DFT results

With r²SCAN+rVV10, we obtain for 2H epsilon-GaSe an energy released on O2 uptake of 6.38 eV per molecule and a first-step gravimetric O2 capacity of 5.4 %.